Calculated properties

formula  space group  theory  net magnetisation per formula unit [Bohr magnetons]
Cu2NiMn3O8  R-3m  PBE+U  11.00
NaGa(SeO$_3$)$_2$  Pnma, orthorhombic  r²SCAN  0.00